formula	space group	theory	result
In2Ga2P3As	R3m	SevenNet-0 (machine-learned potential)	unit-cell volume (hexagonal axes) 582.6 Å³; number of formula units Z 3; volume per atom 24.28 Å³
Co8N	P4/mmm	DFT-r2SCAN	unit-cell volume (Z = 1) 93.51 Å³
V5Rh6Ge	Immm	DFT-r2SCAN	unit-cell volume (Z = 2) 326.4 Å³
CuAlTe2	R-3m	DFT-PBE	unit-cell volume (hexagonal axes, 12 atoms) 272.4 Å³
ordered Ga0.4Al0.6P0.2Sb0.8	C2	MACE-MPA-0 (machine-learned potential)	unit-cell volume (20 atoms) 555.8 Å³
AlIn3N4	P-43m	AM05+SOC	unit-cell volume 112.6 Å³; number of formula units Z 1
Sc2Sb2SeTe5	Cm	MACE-MPA-0+D3(BJ) (machine-learned potential)	unit-cell volume 543.4 Å³; number of formula units Z 2
ThPd5	P6/mmm	DFT-r2SCAN	unit-cell volume (6 atoms) 108.8 Å³
Ge2ScGaS5	P3m1	DFT (LDA)	unit-cell volume 168.2 Å³; number of formula units Z 1; volume per atom 18.69 Å³
Sn2PbHgSeTe3	Amm2	SevenNet-0 (machine-learned potential)	unit-cell volume 516.8 Å³; number of atoms in the cell 16; volume per atom 32.30 Å³
AlN	P-6m2	DFT-PBEsol	unit-cell volume (Z = 1) 17.66 Å³
Hf2PS2	P-3m1	DFT-r2SCAN	unit-cell volume (5 atoms) 106.9 Å³; volume per atom 21.38 Å³
Ti4ON3	Pm-3m	DFT-r2SCAN	unit-cell volume 76.08 Å³; number of atoms in the cell 8
RaRhF6	R-3m	DFT-PBEsol	unit-cell volume (hexagonal axes, Z = 3) 361.4 Å³
MgMn3S4	P-4m2	SevenNet-0 (machine-learned potential)	unit-cell volume 179.7 Å³; number of atoms in the cell 8
NbWO4	Cmmm	PET-MAD-S 1.6 (machine-learned potential)	unit-cell volume (12 atoms) 136.3 Å³; volume per atom 11.36 Å³